DFT results

compound & symmetry & functional & unit-cell volume [Å³] & number of atoms in the cell \\
\hline
trigonal Be₂VO₄H & #164 & r2SCAN+rVV10 & 60.16 & 8 \\